DFT results

With r2SCAN+rVV10, we obtain for monoclinic Rb<sub>2</sub>Er<sub>2</sub>HfTe<sub>6</sub> [C2/m] a cell volume V of 821.7 Å³ and a number of formula units Z of 2.